Calculations on PtAlO4 (Pmmm) with RPA@r2SCAN yield an energy relative to the I41md ordering of 109.7 meV per atom.
With DFT (r2SCAN), we obtain for SrNiIrZn (R3m) a ħω_p (intraband, unscreened) of 3.61 eV, a lowest of the three principal unscreened plasma energies of 2.23 eV, an energy of the lowest plasmon mode of 6.44 eV, a localized surface plasmon resonance quality factor −ε_1/ε_2 at 633 nm of 0.00, a solar absorptance α_s (opaque) of 48 % and a light transmittance τ_v of a 10 nm layer of 36 %.